formula, space group, system, functional, remark, result
Co3InB, Pm-3m, -, r2SCAN, -, magnetic moment per atom 0.00 μB/atom
tetragonal Co5Ni3, #119, -, r2SCAN, -, product of resistivity and electron mean free path along the least favourable axis 9.85 ×10⁻¹⁶ Ω m²; spin polarization P of the electric current 70 %
alpha-AgAlO2, -, v_{O} defect, r2SCAN with HSE06 band edges, further charges may be stable, transition level ε(2+/+) measured from the VBM 1.09 eV; transition level ε(2+/+) measured down from the CBM 1.71 eV; transition level ε(+/0) measured from the VBM 1.63 eV; transition level ε(+/0) measured down from the CBM 1.17 eV
orthorhombic CuGdSnTe3, #63, -, r2SCAN+rVV10, -, VBM-referenced center of mass of the occupied Sn 5s partial DOS -6.29 eV; per-atom electron population of the occupied Sn(5p) states 1.7; per-atom electron population of the occupied Te(5s) states 1.8; VBM-referenced center of mass of the occupied Te 5s partial DOS -11.18 eV; per-atom electron population of the occupied Te(5p) states 4.5; VBM-referenced center of mass of the occupied Te 5p partial DOS -2.64 eV
C2/m TaSb2(20-1) on Fm-3m SrSe(100), -, -, r2SCAN+rVV10 with HSE06 band edges, this method failed a lab check: a barrier's change between two metals on one substrate, n-type barrier height 2.02 eV; p-type barrier height 0.92 eV
tetragonal AuCuTe2, #122, -, r2SCAN+rVV10, -, mean atomic volume 26.7 Å³/atom
beta-GaNaO2, -, v_{Na} defect, r2SCAN with HSE06 band edges, further charges may be stable, transition level ε(0/−) measured from the VBM 1.77 eV; transition level ε(0/−) measured down from the CBM 2.89 eV
monoclinic Be2Se3Zn, #9, -, HSE06, -, calculated energy band gap 3.53 eV